{"formula": "Cr2Zn2Al7", "sg": "C2/m", "xc": "DFT-r2SCAN", "mean Bader basin volume V_Bader of Cr [Å³]": 17.5, "mean Bader basin volume V_Bader of Zn [Å³]": 19.3, "mean Bader basin volume V_Bader of Al [Å³]": 13.0}
{"formula": "RhSbSe", "sg": "#31", "xc": "DFT-r2SCAN", "mean Bader basin volume V_Bader of Rh [Å³]": 17.8, "mean Bader basin volume V_Bader of Sb [Å³]": 21.9, "mean Bader basin volume V_Bader of Se [Å³]": 22.6}
{"formula": "Mg8Ag2Al", "sg": "Imm2", "xc": "DFT-r2SCAN", "mean Bader basin volume V_Bader of Mg [Å³]": 8.8, "mean Bader basin volume V_Bader of Ag [Å³]": 51.7, "mean Bader basin volume V_Bader of Al [Å³]": 52.6}
{"formula": "Ag2HP3O9", "sg": "P-1", "xc": "DFT-r2SCAN", "mean Bader basin volume V_Bader of Ag [Å³]": 17.7, "mean Bader basin volume V_Bader of H [Å³]": 1.2, "mean Bader basin volume V_Bader of P [Å³]": 2.9, "mean Bader basin volume V_Bader of O [Å³]": 15.2}